Calculated properties

When Sr2PtScO6 (space group Fm-3m) is calculated with r2SCAN, the magnon bandwidth is 115 meV.

We ran r2SCAN on Mn₆Mg₄BaO₁₅ (space group No. 229) and found that its magnon bandwidth is 157 meV.

When MnZr₂B₂ (space group No. 127) is calculated with r2SCAN, the magnon bandwidth is 221 meV and the fastest magnon speed is 47 km/s.